[r²SCAN+rVV10 on a learned potential's paths] stannite Cu2CdSiTe4, Cu_{i} diffusion, ion charge: 1, path: the easiest: diffusion energy barrier = 0.09 eV
[r²SCAN+U] Pb2Cu(BO3)2 (space group P21/c): B 2p orbital occupancy per atom = 1.0, DOS-weighted average of E − E_VBM over occupied B 2p states = -4.79 eV, O 2p orbital occupancy per atom = 5.0, DOS-weighted average of E − E_VBM over occupied O 2p states = -3.22 eV
[DFT-r2SCAN] Sr2PdGa3 (space group Pmm2, #25) (remark: metallic, and in good metals electrons carry most of the heat): κe (Wiedemann–Franz, 300 K) = 21 W/(m K), B/G = 2.25, speed of sound (longitudinal) = 3.82 km/s, shear wave velocity = 2.02 km/s, average acoustic velocity = 2.26 km/s, θ_Debye = 229 K, κL,min = 0.51 W/(m K)
[r²SCAN+rVV10 shifted to the HSE06 gap] Pr6RuBr10 (space group P-1, #2) (remark: 4f levels left out): calculated onset–gap separation (E_onset − E_gap) = 0.07 eV, α at 589 nm (direct transitions only) = 11 per μm, limiting efficiency of a 0.5-micrometre-thick solar cell based on the direct absorption spectrum = 19.7 %
[DFT-r2SCAN] Mg2C (space group Fm-3m): F_vib including zero-point energy at 50 K = 64 meV/atom, F_vib including zero-point energy at 100 K = 63 meV/atom, F_vib including zero-point energy at 200 K = 56 meV/atom, F_vib including zero-point energy at 298 K = 42 meV/atom, F_vib including zero-point energy at 600 K = -38 meV/atom, F_vib including zero-point energy at 1000 K = -201 meV/atom
[DFT-PBEsol] Sr2K2NiO2Te2 (space group I4/mmm, #139) (remark: not the ground state; without LO-TO splitting): highest optical phonon frequency at Γ = 308 cm^-1
[PBEsol+DMFT] Co2NiAl (space group P4/mmm), -3% uniaxial strain along [110], other dimensions held: largest persistent d-electron local moment in the paramagnet = 0.763 Bohr magnetons, largest instantaneous d-electron local moment = 1.557 Bohr magnetons, quasiparticle mass enhancement = 2.159
[r²SCAN+rVV10] C8H4CuN4NiS4 (space group P4_2/mmc, #131): Cu 3d orbital occupancy per atom = 9.3, band center ε_3d − EF of occupied Cu states = -3.84 eV, Ni 3d orbital occupancy per atom = 8.7, band center ε_3d − EF of occupied Ni states = -1.68 eV, C 2p orbital occupancy per atom = 2.2, band center ε_2p − EF of occupied C states = -6.31 eV
[DFT-r2SCAN] La3Rh4Ge4 (space group I-43m, #217): Vzz(Ge) = -12.0 ×10²¹ V/m², quadrupole asymmetry parameter for germanium = 0.00, size of the Ge NMR quadrupolar coupling CQ = 56.7 MHz, frequency of the uppermost Ge NQR line = 9.46 MHz
[HSE06+D3(BJ)] InGaS3 (space group Cmc21): Γ-point frequency of the computational cell's topmost phonon branch = 406.8 cm^-1
[DD-r²SCANH] AuAlSSe (space group I2_12_12_1, #24): calculated min. direct gap = 2.414 eV
[DFT-r2SCAN] ZnGaON (space group Pmc2_1, #26): max. EO coefficient rij = 4.05 pm/V, (n³r)_max = 46.6 pm/V, max. EO figure of merit n³r/εr (εr parallel to the field) = 4.33 pm/V
[DFT-r2SCAN] La2Ru2Zn2C (space group C2/m): average volume per atom = 19.2 Å3/atom
[r²SCAN+U] RbLi2PuCl6 (space group R-3, #148): formation energy = -2.25 eV atom⁻¹
[DFT-r2SCAN] Sr2AuIn7 (space group P-4m2, #115): unscreened Drude plasma energy = 4.43 eV, lowest of the three principal unscreened plasma energies = 2.31 eV, lowest volume plasmon energy Ep = 10.97 eV, −ε′/ε″ (633 nm) = 0.18, αs (opaque sample) = 37 %, daylight transmission at 10 nm thickness = 19 %
[DFT-r2SCAN] La2CuMnS5 (space group Cmc21): formation energy = -1.68 eV atom⁻¹